DFT results

Na4AgBr5 (space group I4/mmm)
functional: r²SCAN+rVV10
unit cell volume (Z = 2): 499.8 Å³